Simulation summary

hexagonal Cs₆AgSbTe in P-6, no. 174 by r²SCAN+rVV10 → unit cell volume 469.6 Å³, number of formula units Z 1
tetragonal KNa₂SbI₆ in P4/m, no. 83 by PBE+D3(BJ) → unit cell volume 445.3 Å³, number of atoms in the cell 10, volume per atom 44.53 Å³
monoclinic NaBa₂Cu₃S₅ in C2/m, no. 12 by GGA-PBE → unit cell volume (Z = 4) 953.9 Å³
LaAgSe2O8 in P-3m1 by SevenNet-0 (machine-learned potential) → unit cell volume 207.6 Å³, number of atoms in the cell 12, volume per atom 17.30 Å³